Computed values

r2SCAN meta-GGA run on Zn16SnSi16Sb31 [C2], (20-1) surface finished: surface energy per unit area = 0.69 J/m2
r2SCAN meta-GGA run on LaMn2Ge2H(112) slab [No. 107] finished: surface energy per unit area = 0.79 J/m2
r2SCAN meta-GGA run on Pt5P5HS5Cl2 [Cc], (510) surface finished: surface energy per unit area = 0.81 J/m2
r2SCAN+rVV10 run on BeGeSb2(211) slab [No. 122] finished: surface energy per unit area = 0.87 J/m2
r2SCAN meta-GGA run on Ba2TiO4 [P21/c], (011) surface finished: surface energy per unit area = 0.70 J/m2
r2SCAN+rVV10 run on Ni2Pd3Te5Se5 [Cm], (001) surface, no spin finished: surface energy per unit area = 0.36 J/m2
r2SCAN+rVV10 run on Ti2Ta2Ga5Sb3(001) slab [No. 3] finished: surface energy per unit area = 1.44 J/m2
r2SCAN meta-GGA run on KZrF5 [Immm], (001) surface, 9.1 Å film finished: surface energy per unit area = 0.17 J/m2
r2SCAN+SOC run on Cu3Sn [I4/mmm], (100) surface, 7.7 Å film finished: surface energy per unit area = 1.13 J/m2
GGA-PBEsol run on Zr2S3 [C2/m], (010) surface, 21.4 Å film finished: surface energy per unit area = 0.77 J/m2
r2SCAN+rVV10 run on Ag2HgBr4(221) slab [No. 65] finished: surface energy per unit area = 0.30 J/m2
r2SCAN meta-GGA run on Pt2ZnAl(101) slab [No. 123], terminated by a half layer of Zn, with Pt beneath finished: surface energy per unit area = 1.50 J/m2
r2SCAN+rVV10 run on AgBiSe2 [Fd-3m], (100) surface finished: surface energy per unit area = 0.50 J/m2
r2SCAN+D4 run on C4S2F12(001) slab [No. 14] finished: surface energy per unit area = 0.09 J/m2
r2SCAN meta-GGA run on La5Nb2O12 [C2/m], (100) surface, ending in 2 La over 4 O (remark: The ionisation energy lies outside the usual range, so it may be wrong) finished: surface energy per unit area = 1.21 J/m2
r2SCAN+rVV10 run on CsZnI3(010) slab [No. 36] finished: surface energy per unit area = 0.13 J/m2